Within LDA, MgZnSe2 (space group Pmc21) is found to have an electron effective mass m* of 0.13 m_e.